DFT results

rhombohedral Ba2 Ga1 Pd1 (space group R3m, No. 160); r2SCAN; ρ$_{calc}$ 4.777 g/cm³; mean distance to the closest neighbouring atom 3.002 Å; lattice parameter a 4.530 Å; unit-cell edge length c 26.45 Å; avg. NN distance at the Pd site (3 neighbors) 2.616 Å
trigonal Co3 Cu1 O4 (space group P$\bar{3}$m1, No. 164); r²SCAN+U; ρ$_{calc}$ 6.07 g/cm³; ΔE vs. competing phases 73 meV per atom; density of states at the Fermi level 0.31 per eV per atom
monoclinic Ga1 Lu7 O32 Ta8 (space group C2, No. 5); r²SCANh; ρ$_{calc}$ 9.40 g/cm³; ΔE vs. competing phases 15 meV per atom
rhombohedral Bi3 Pt4 Sb5 (space group R3, No. 146); PBEsol; ρ$_{calc}$ 11.86 g/cm³; density of states at the Fermi level 0.19 per eV per atom
amorphous Si67La33 oxynitride with 55% N; r²SCAN+rVV10 (remark: a learned potential made the glass); volumetric mass density 4.343 g/cm³; Young's modulus 119.835 GPa; mean coordination of the cations 4.948; mean bond length 2.099 Å; formation energy -2.186 eV atom⁻¹
orthorhombic As3 Sc4 Te1 (space group Cmmm, No. 65); r²SCAN+rVV10; ρ$_{calc}$ 5.15 g/cm³; ΔE vs. competing phases 36 meV per atom; cohesive energy per atom 5.13 eV atom⁻¹; density of states at the Fermi level 0.26 per eV per atom
Ba4Y3AgAl4O15 (space group P63mc); r2SCAN; ρ$_{calc}$ 5.66 g/cm³; ΔE vs. competing phases 72 meV per atom; cohesive energy per atom 6.15 eV atom⁻¹
InGaO3 (space group R3c); r2SCAN; ρ$_{calc}$ 7.03 g/cm³; ΔE vs. competing phases 45 meV per atom; cohesive energy per atom 4.68 eV atom⁻¹
orthorhombic Cr3 Ir1 (space group Immm, No. 71); r2SCAN; ρ$_{calc}$ 11.94 g/cm³; mean distance to the closest neighbouring atom 2.407 Å; lattice parameter a 2.858 Å; length of lattice vector b 4.177 Å; unit-cell edge length c 8.116 Å; first-shell ⟨d⟩ at the Cr site 2.627 Å
Cu2(OH)3Cl (space group C2/m); r2SCAN; ρ$_{calc}$ 3.76 g/cm³ [observed: Cu2(OH)3Cl (atacamite, Pnma): density 3.8 g/cm³ (specific gravity, rounded)]
amorphous W$_{0.5}$Zr$_{0.5}$; r2SCAN (remark: a learned potential made the glass); density d 11.6 g/cm³
Sr2AlWO6 (space group Fm-3m); r2SCAN; ρ$_{calc}$ 6.89 g/cm³; ΔE vs. competing phases 45 meV per atom; cohesive energy per atom 6.22 eV atom⁻¹; density of states at the Fermi level 0.33 per eV per atom
rhombohedral Br1 P1 Sr2 (space group R$\bar{3}$m, No. 166); r²SCAN+rVV10; ρ$_{calc}$ 3.79 g/cm³; ΔE vs. competing phases -57 meV per atom; cohesive energy per atom 4.06 eV atom⁻¹
monoclinic Cs1 F7 Ga1 Mn1 (space group C2, No. 5); r²SCAN+U; ρ$_{calc}$ 4.35 g/cm³; ΔE vs. competing phases 20 meV per atom
monoclinic Ca1 Ni1 O6 Ru1 (space group C2, No. 5); r²SCAN+U; ρ$_{calc}$ 4.58 g/cm³
orthorhombic Fe1 Si1 Ta1 (space group Pnma, No. 62); r2SCAN; ρ$_{calc}$ 10.76 g/cm³; ΔE vs. competing phases -63 meV per atom; cohesive energy per atom 6.29 eV atom⁻¹; density of states at the Fermi level 0.57 per eV per atom
monoclinic Ag2 Cu1 Fr1 S1 Te1 (space group Cm, No. 8); r2SCAN; ρ$_{calc}$ 5.253 g/cm³; mean distance to the closest neighbouring atom 2.543 Å; mean nearest-neighbour (NN) distance of tellurium for a coordination number of 3 2.589 Å; mean nearest-neighbour (NN) distance of sulfur for a coordination number of 3 2.336 Å
BiSb3Se6 (space group R3m); r2SCAN; ρ$_{calc}$ 6.03 g/cm³; ΔE vs. competing phases 21 meV per atom; cohesive energy per atom 2.81 eV atom⁻¹
Hf2Ti6C3N4 (space group P4332); r2SCAN; ρ$_{calc}$ 7.32 g/cm³; ΔE vs. competing phases 51 meV per atom; cohesive energy per atom 7.02 eV atom⁻¹; density of states at the Fermi level 0.30 per eV per atom
amorphous Se$_{51}$S$_{34}$Sb$_{15}$; r²SCAN+rVV10 (remark: a learned potential made the glass); density d 3.97 g/cm³
GaP (space group P42/mnm); HSE06; ρ$_{calc}$ 3.883 g/cm³; mean distance to the closest neighbouring atom 2.350 Å; lattice parameter a 6.673 Å; unit-cell edge length c 3.869 Å; mean nearest-neighbour (NN) distance of phosphorus for a coordination number of 4 2.372 Å [observed: GaP (zincblende, F-43m): density 4.13 g/cm³ (300 K)]
Re2Al2GeSi (space group P4mm); r2SCAN; ρ$_{calc}$ 10.50 g/cm³; ΔE vs. competing phases 32 meV per atom; cohesive energy per atom 5.45 eV atom⁻¹
monoclinic Co1 Pd2 Si1 Sr2 (space group C2/m, No. 12); r2SCAN; ρ$_{calc}$ 6.76 g/cm³; ΔE vs. competing phases 246 meV per atom; cohesive energy per atom 3.91 eV atom⁻¹; density of states at the Fermi level 0.44 per eV per atom
orthorhombic Hg2 Te2 Y7 (space group Imm2, No. 44); r²SCAN+rVV10; ρ$_{calc}$ 6.72 g/cm³; ΔE vs. competing phases 7 meV per atom; cohesive energy per atom 4.19 eV atom⁻¹; density of states at the Fermi level 0.65 per eV per atom